Formula & Space group & Method & Result & experimental value \\
\hline
LaY2Bi3 & Immm & r2SCAN+rVV10 & E_above_hull 14 meV per atom; atomization energy per atom 4.61 eV per atom; DOS at E$_{F}$ 0.11 per eV per atom; bare electronic specific heat coefficient γ 1.56 mJ/(mol K²); density 7.94 g cm⁻³; DFT+SOC formation energy -1.167 eV per atom & - \\
Sr3Pt3Zn & Cmcm & r2SCAN & E_above_hull 4 meV per atom; atomization energy per atom 4.27 eV per atom; DOS at E$_{F}$ 0.40 per eV per atom; bare electronic specific heat coefficient γ 6.58 mJ/(mol K²); density 8.85 g cm⁻³; DFT+SOC formation energy -0.818 eV per atom & - \\
yttrium ruthenium gallium carbide YRu$_{2}$Ga$_{2}$C & P4/mmm, no. 123 & r2SCAN & E_above_hull 36 meV per atom; atomization energy per atom 5.46 eV per atom; DOS at E$_{F}$ 0.51 per eV per atom; bare electronic specific heat coefficient γ 7.26 mJ/(mol K²); density 8.04 g cm⁻³ & - \\
barium rhodium palladium germanide BaRhPdGe$_{2}$ & I$\bar{4}$m2, no. 119 & r2SCAN & E_above_hull 54 meV per atom; atomization energy per atom 4.58 eV per atom; DOS at E$_{F}$ 0.69 per eV per atom; bare electronic specific heat coefficient γ 8.15 mJ/(mol K²); density 7.42 g cm⁻³ & - \\
Ca$_{3}$Ni$_{6}$SiB$_{2}$ & R$\bar{3}$m, no. 166 & r2SCAN & E_above_hull 2 meV per atom; atomization energy per atom 4.68 eV per atom; DOS at E$_{F}$ 0.39 per eV per atom; bare electronic specific heat coefficient γ 11.0 mJ/(mol K²); density 5.41 g cm⁻³ & - \\
lanthanum tantalum silicide LaTaSi$_{3}$ & P6$_{3}$/mmc, no. 194 & r2SCAN & E_above_hull 15 meV per atom; atomization energy per atom 5.82 eV per atom; DOS at E$_{F}$ 0.48 per eV per atom; bare electronic specific heat coefficient γ 5.60 mJ/(mol K²); density 6.92 g cm⁻³; DFT+SOC formation energy -0.640 eV per atom & - \\
cesium palladium fluoride CsPdF$_{6}$ & R$\bar{3}$m, no. 166 & r2SCAN & E_above_hull 8 meV per atom; atomization energy per atom 3.05 eV per atom; DOS at E$_{F}$ 0.96 per eV per atom; bare electronic specific heat coefficient γ 18.08 mJ/(mol K²); density 4.08 g cm⁻³ & - \\
NbFe2Ni9 & P4/mmm & r2SCAN & E_above_hull 29 meV per atom; atomization energy per atom 4.95 eV per atom; DOS at E$_{F}$ 0.48 per eV per atom; bare electronic specific heat coefficient γ 13.6 mJ/(mol K²); density 9.00 g cm⁻³ & - \\
SrAg2ZnSn & Imm2 & r2SCAN & E_above_hull 73 meV per atom; atomization energy per atom 2.75 eV per atom; DOS at E$_{F}$ 0.30 per eV per atom; bare electronic specific heat coefficient γ 3.55 mJ/(mol K²); density 6.91 g cm⁻³; DFT+SOC formation energy -0.299 eV per atom & - \\
ZrTi5Rh6 & Cmmm & r2SCAN & E_above_hull 31 meV per atom; atomization energy per atom 5.95 eV per atom; DOS at E$_{F}$ 0.78 per eV per atom; bare electronic specific heat coefficient γ 22.0 mJ/(mol K²); density 8.57 g cm⁻³ & - \\
calcium silver germanide Ca$_{2}$AgGe$_{2}$ & P4/mbm, no. 127 & r2SCAN & E_above_hull 88 meV per atom; atomization energy per atom 3.49 eV per atom; DOS at E$_{F}$ 0.42 per eV per atom; bare electronic specific heat coefficient γ 4.90 mJ/(mol K²); density 4.82 g cm⁻³ & - \\
Ta-Rh-Ir-Zn compound TaRhIrZn & I$\bar{4}$m2, no. 119 & r2SCAN & E_above_hull 0.0 meV per atom; atomization energy per atom 6.16 eV per atom; DOS at E$_{F}$ 0.27 per eV per atom; bare electronic specific heat coefficient γ 2.56 mJ/(mol K²); density 15.32 g cm⁻³; DFT+SOC formation energy -0.658 eV per atom & - \\
nickel boride Ni$_{2}$B & Fddd, no. 70 & r2SCAN & E_above_hull 24 meV per atom; atomization energy per atom 5.43 eV per atom; DOS at E$_{F}$ 0.62 per eV per atom; bare electronic specific heat coefficient γ 4.41 mJ/(mol K²); density 8.31 g cm⁻³ & Ni2B (CuAl2 type, I4/mcm): density = 7.9 g/cm³ \\
calcium palladium platinum silicide Ca$_{2}$PdPt$_{3}$Si$_{4}$ & P$\bar{4}$m2, no. 115 & r2SCAN & E_above_hull 0.0 meV per atom; atomization energy per atom 5.38 eV per atom; DOS at E$_{F}$ 0.41 per eV per atom; bare electronic specific heat coefficient γ 9.7 mJ/(mol K²); density 8.45 g cm⁻³; DFT+SOC formation energy -0.974 eV per atom & - \\
Cs$_{2}$Tl$_{2}$Te$_{2}$Se & C2/m, no. 12 & r2SCAN+rVV10 & E_above_hull 43 meV per atom; atomization energy per atom 2.77 eV per atom; DOS at E$_{F}$ 0.08 per eV per atom; bare electronic specific heat coefficient γ 1.26 mJ/(mol K²); density 5.63 g cm⁻³; DFT+SOC formation energy -0.764 eV per atom & - \\
indium chromium fluoride In$_{2}$CrF$_{4}$ & P2/m, no. 10 & r2SCAN+U+rVV10 & E_above_hull 155 meV per atom; DOS at E$_{F}$ 0.12 per eV per atom; bare electronic specific heat coefficient γ 2.03 mJ/(mol K²); density 5.20 g cm⁻³ & - \\
Y-Ni-Ga compound Y$_{4}$Ni$_{10}$Ga$_{21}$ & C2/m, no. 12 & r2SCAN & E_above_hull 18 meV per atom; atomization energy per atom 4.03 eV per atom; DOS at E$_{F}$ 0.28 per eV per atom; bare electronic specific heat coefficient γ 23.5 mJ/(mol K²); density 7.56 g cm⁻³ & - \\
silver hafnium chloride Ag$_{3}$HfCl$_{8}$ & C222, no. 21 & r2SCAN+rVV10 & E_above_hull 30 meV per atom; atomization energy per atom 3.48 eV per atom; DOS at E$_{F}$ 0.37 per eV per atom; bare electronic specific heat coefficient γ 10.3 mJ/(mol K²); density 4.39 g cm⁻³; DFT+SOC formation energy -1.257 eV per atom & - \\
nickel manganese sulfide Ni$_{3}$Mn$_{3}$S$_{8}$ & R$\bar{3}$m, no. 166 & r2SCAN & E_above_hull 20 meV per atom; atomization energy per atom 4.10 eV per atom; DOS at E$_{F}$ 0.41 per eV per atom; bare electronic specific heat coefficient γ 13.4 mJ/(mol K²); density 4.41 g cm⁻³ & - \\
Li-La-Bi compound LiLaBi & P6$_{3}$/mmc, no. 194 & r2SCAN+rVV10 & E_above_hull 0.0 meV per atom; atomization energy per atom 3.70 eV per atom; DOS at E$_{F}$ 0.65 per eV per atom; bare electronic specific heat coefficient γ 4.62 mJ/(mol K²); density 7.30 g cm⁻³; DFT+SOC formation energy -0.881 eV per atom & - \\
Sr-Rh-Zn compound Sr$_{4}$Rh$_{2}$Zn$_{3}$ & C2/m, no. 12 & r2SCAN & E_above_hull 36 meV per atom; atomization energy per atom 2.82 eV per atom; DOS at E$_{F}$ 0.56 per eV per atom; bare electronic specific heat coefficient γ 11.97 mJ/(mol K²); density 5.17 g cm⁻³ & - \\
Ti3Pd4Cu2 & C2/c & r2SCAN & E_above_hull 54 meV per atom; atomization energy per atom 4.72 eV per atom; DOS at E$_{F}$ 0.52 per eV per atom; bare electronic specific heat coefficient γ 11.07 mJ/(mol K²); density 8.86 g cm⁻³ & - \\
sodium copper iridium bromide NaCuIrBr$_{6}$ & P$\bar{3}$1c, no. 163 & r2SCAN+rVV10 & E_above_hull 62 meV per atom; atomization energy per atom 3.07 eV per atom; DOS at E$_{F}$ 0.85 per eV per atom; bare electronic specific heat coefficient γ 18.09 mJ/(mol K²); density 5.44 g cm⁻³; DFT+SOC formation energy -0.650 eV per atom & - \\
neodymium magnesium carbide Nd$_{6}$Mg$_{23}$C & Fm$\bar{3}$m, no. 225 & r2SCAN & E_above_hull 0.0 meV per atom; DOS at E$_{F}$ 0.63 per eV per atom; bare electronic specific heat coefficient γ 44.7 mJ/(mol K²); density 3.21 g cm⁻³ & - \\